First-principles data

Within r2SCAN+D3(BJ), SiC (silicon carbide) (space group Cmmm) ((001) plane strained biaxially by +1.6%) is found to have a lattice parameter a of 3.851 Å, a b-axis length of 9.780 Å, a lattice constant c of 3.128 Å, a crystal density of 2.260 g cm⁻³, a mean nearest-neighbour distance of 1.626 Å and a shortest bond length from C to its first coordination sphere of 1.374 Å. In experiments on unstrained SiC (4H, P63mc), the density is 3.2 g/cm³.